Ta-Nb-W-Mo compound TaNbWMo (P4_222)
functional: rev-vdW-DF2
D(E) averaged from about 0.4 eV below to about 0.4 eV above EF: 0.726 states/eV per atom

barium yttrium carbide (Ba5YC6) (C2/m)
functional: TM
D(E) averaged from about 0.4 eV below to about 0.4 eV above EF: 1.162 states/eV per atom

Sr-Ca-Al compound Sr4CaAl9 (R-3m), neutral antisite Ca on the Sr sublattice (14-fold site), calculated in a cell of 28 atoms
functional: r²SCAN
D(E) averaged from about 0.4 eV below to about 0.4 eV above EF: 0.413 states/eV per atom

Al-Cu-Ni compound Al3Cu2Ni (Imma)
functional: r²SCAN
D(E) averaged from about 0.4 eV below to about 0.4 eV above EF: 0.281 states/eV per atom
GH: 73.00 GPa
Young's modulus (Voigt–Reuss–Hill average): 183.4 GPa
maximum phonon frequency at Γ (simulation cell): 372.4 cm-1
energy relative to the composition-weighted average of AlCu and AlNi in their P6/mmm forms: -14.92 meV per atom
VRH Poisson's ratio: 0.256

Ta-Ru-Rh-Al compound TaRu2RhAl2 (P4mm)
functional: rMS-RPBEl
D(E) averaged from about 0.4 eV below to about 0.4 eV above EF: 0.408 states/eV per atom

V-Ir-Zn-Cu compound V4Ir4Zn3Cu (I4mm)
functional: DFT-LDA
D(E) averaged from about 0.4 eV below to about 0.4 eV above EF: 0.430 states/eV per atom

Nb4Si3GeTe4 (I-42m)
functional: r2SCAN+rVV10
D(E) averaged from about 0.4 eV below to about 0.4 eV above EF: 0.448 states/eV per atom

Sc-Hf-Al compound ScHf3Al8 (P3m1)
functional: MS-PBEl
D(E) averaged from about 0.4 eV below to about 0.4 eV above EF: 0.400 states/eV per atom